{"formula": "Ti3ScSb4", "sg": "P-3m1", "xc": "PET-MAD, harmonic, at constant volume, on a structure that the potential relaxed and DFT didn't", "constant-volume heat capacity CV at 298 K (MLIP, harmonic approximation) [J/(mol K)]": 189.6}
{"formula": "Sc2CaSrO5", "sg": "Cmcm", "xc": "PET-MAD, harmonic, at constant volume, on a structure that the potential relaxed and DFT didn't", "constant-volume heat capacity CV at 298 K (MLIP, harmonic approximation) [J/(mol K)]": 180.9}
{"formula": "HfZn3PN5", "sg": "Cm", "xc": "PET-MAD, harmonic, at constant volume, on a structure that the potential relaxed and DFT didn't", "constant-volume heat capacity CV at 298 K (MLIP, harmonic approximation) [J/(mol K)]": 177}
{"formula": "Sc3Ga4O10", "sg": "R-3m", "xc": "a learned potential, harmonic, at constant volume, without any electrons' part, on a structure that the potential relaxed and DFT didn't", "constant-volume heat capacity CV at 298 K (MLIP, harmonic approximation) [J/(mol K)]": 325}
{"formula": "AlSc3C4", "sg": "Immm", "xc": "a learned potential, harmonic, at constant volume, without any electrons' part, on a structure that the potential relaxed and DFT didn't", "constant-volume heat capacity CV at 298 K (MLIP, harmonic approximation) [J/(mol K)]": 143.2}
{"formula": "Mg3K2S4", "sg": "P2/c", "case": "element: K", "xc": "a learned potential, harmonic, at constant volume, without any electrons' part, on a structure that the potential relaxed and DFT didn't", "constant-volume heat capacity CV at 298 K (MLIP, harmonic approximation) [J/(mol K)]": 202.5}
{"formula": "TiCrSbO6", "sg": "P312", "xc": "a learned potential, harmonic, at constant volume, on a structure that the potential relaxed and DFT didn't", "constant-volume heat capacity CV at 298 K (MLIP, harmonic approximation) [J/(mol K)]": 157.5}
{"formula": "Ti8Fe4GdCa2NaO24", "sg": "Pmm2", "xc": "a learned potential, harmonic, at constant volume, without any electrons' part, on a structure that the potential relaxed and DFT didn't", "constant-volume heat capacity CV at 298 K (MLIP, harmonic approximation) [J/(mol K)]": 768}
{"formula": "Sr2RbAsI2", "sg": "P-3m1", "xc": "PET-MAD, harmonic, at constant volume, on a structure that the potential relaxed and DFT didn't", "constant-volume heat capacity CV at 298 K (MLIP, harmonic approximation) [J/(mol K)]": 147.0}
{"formula": "(CH7N4)2(C3H2N8)", "sg": "P2_1", "xc": "a learned potential, harmonic, at constant volume, without any electrons' part, on a structure that the potential relaxed and DFT didn't", "constant-volume heat capacity CV at 298 K (MLIP, harmonic approximation) [J/(mol K)]": 348}
{"formula": "Ni2Be5Ge", "sg": "R-3m", "xc": "a learned potential, harmonic, at constant volume, without any electrons' part, on a structure that the potential relaxed and DFT didn't", "constant-volume heat capacity CV at 298 K (MLIP, harmonic approximation) [J/(mol K)]": 159.2}
{"formula": "Nd2Tb4O10", "sg": "P2/m", "xc": "PET-OMat, harmonic, at constant volume, on a structure that the potential relaxed and DFT didn't", "constant-volume heat capacity CV at 298 K (MLIP, harmonic approximation) [J/(mol K)]": 330}